Simulation summary

At the r2SCAN level, CaMoN<sub>3</sub> (C2/m, monoclinic) shows a unit cell volume of 279.0 Å³, a number of formula units Z of 4 and a volume per atom of 13.95 Å³.

According to MACE-MPA-0 (machine-learned potential), beta-iron monoboride has a unit cell volume (Z = 4) of 62.46 Å³ and a volume per atom of 7.807 Å³.

According to LDA, Rb<sub>3</sub>Li<sub>2</sub>I<sub>5</sub> (Immm, orthorhombic) has a unit cell volume of 698.1 Å³, a number of atoms in the cell of 20 and a volume per atom of 34.90 Å³.

According to r2SCAN, LiHg2GaTe4 (I-4) has a unit cell volume (16 atoms) of 519.2 Å³.

At the GFN1-xTB (tight binding) level, Ga<sub>2</sub>Al<sub>2</sub>As<sub>3</sub>Sb (P3m1, trigonal) shows a unit cell volume of 191.9 Å³, a number of formula units Z of 1 and a volume per atom of 23.99 Å³.

According to PBEsol, MgZn<sub>3</sub>Se<sub>2</sub>Te<sub>2</sub> (P3m1, trigonal) has a unit cell volume of 210.3 Å³, a number of formula units Z of 1 and a volume per atom of 26.29 Å³.

At the r2SCAN level, Ca<sub>8</sub>PdAu<sub>4</sub> (R-3m, rhombohedral) shows a unit cell volume (hexagonal axes, Z = 3) of 1229 Å³ and a volume per atom of 31.51 Å³.

According to r2SCAN, ZrTa2C2 (Immm) has a unit cell volume (10 atoms) of 139.5 Å³.

At the r2SCAN+U level, Cu<sub>3</sub>VO<sub>3</sub> (P-3, trigonal) shows a unit cell volume (70 atoms) of 745.5 Å³.

At the PBEsol level, Rh3PtAl4 (R-3m) shows a unit cell volume (hexagonal axes) of 325.1 Å³ and a number of atoms in the cell of 24.

At the r2SCAN+D3(BJ) level, V<sub>5</sub>Se<sub>2</sub> (I4/mmm, tetragonal) shows a unit cell volume (Z = 2) of 212.0 Å³.

According to r2SCAN, wurtzite magnesium telluride (P6<sub>3</sub>mc, hexagonal) has a unit cell volume of 134.9 Å³, a number of formula units Z of 2 and a volume per atom of 33.73 Å³.

At the vdW-DF2 level, BaWO<sub>4</sub> (barium tungstate) (I4<sub>1</sub>/amd, tetragonal) shows a unit cell volume of 489.7 Å³ and a number of atoms in the cell of 24.

According to PBEsol, BaN<sub>6</sub> (barium azide) (Fddd, orthorhombic) has a unit cell volume of 944.4 Å³ and a number of formula units Z of 8.

At the PET-OMat-S (machine-learned potential) level, PdAuSn<sub>8</sub> (C222, orthorhombic) shows a unit cell volume (20 atoms) of 514.0 Å³ and a volume per atom of 25.70 Å³.

According to LDA, TaNi<sub>2</sub>Si<sub>3</sub> (P-4m2, tetragonal) has a unit cell volume of 82.98 Å³ and a number of formula units Z of 1.

At the r2SCAN+rVV10 level, Cs<sub>2</sub>In<sub>3</sub>As (P6/mmm, hexagonal) shows a unit cell volume of 470.8 Å³, a number of formula units Z of 2 and a volume per atom of 39.23 Å³.

At the PBEsol level, BaLa<sub>2</sub>HfO<sub>6</sub> (R32, rhombohedral) shows a unit cell volume (hexagonal axes, 30 atoms) of 519.1 Å³ and a volume per atom of 17.30 Å³.

At the PET-OMat-S (machine-learned potential) level, YGeS (P4/nmm, tetragonal) shows a unit cell volume (Z = 2) of 126.3 Å³ and a volume per atom of 21.05 Å³.

According to rev-vdW-DF2, CoSO (P3m1, trigonal) has a unit cell volume (Z = 1) of 35.65 Å³ and a volume per atom of 11.88 Å³.

At the PBEsol level, MoSn<sub>3</sub>S<sub>6</sub>Se<sub>2</sub> (C2/m, monoclinic) shows a unit cell volume of 561.7 Å³ and a number of atoms in the cell of 24.

At the r2SCAN level, Ba<sub>3</sub>SnTi<sub>2</sub>O<sub>9</sub> (Cmmm, orthorhombic) shows a unit cell volume (30 atoms) of 395.8 Å³ and a volume per atom of 13.19 Å³.

According to PET-OMAD-S (machine-learned potential), Pb<sub>2</sub>ZrSnO<sub>6</sub> (R3m, rhombohedral) has a unit cell volume (hexagonal axes) of 423.3 Å³, a number of formula units Z of 3 and a volume per atom of 14.11 Å³.

According to r2SCAN, MgHgSeTe (Cm) has a unit cell volume (16 atoms) of 499.3 Å³.

At the r2SCAN+U level, K<sub>3</sub>LiPu<sub>2</sub>O<sub>9</sub> (P-3m1, trigonal) shows a unit cell volume (15 atoms) of 217.2 Å³.

According to r2SCAN, CrFeP<sub>2</sub> (P2<sub>1</sub>/m, monoclinic) has a unit cell volume of 98.64 Å³ and a number of formula units Z of 2.

At the HSE06 level, Na<sub>2</sub>ZnSiSe<sub>4</sub> (I-42m, tetragonal) shows a unit cell volume (16 atoms) of 420.9 Å³.

According to WC, Hf2NiIr (Fm-3m) has a unit cell volume (16 atoms) of 264.1 Å³.

At the GFN1-xTB (tight binding) level, VN (P63/mmc) shows a unit cell volume of 62.20 Å³ and a number of atoms in the cell of 8.

At the PBE level, Li<sub>4</sub>BeN<sub>2</sub> (Pnnm, orthorhombic) shows a unit cell volume (14 atoms) of 129.6 Å³.

At the PBEsol level, Ga<sub>3</sub>Al<sub>2</sub>N<sub>3</sub>P<sub>2</sub> (R3m, rhombohedral) shows a unit cell volume (hexagonal axes, Z = 3) of 429.8 Å³.

According to PBEsol, MgHfZn (P4/nmm) has a unit cell volume of 112.8 Å³ and a number of formula units Z of 2.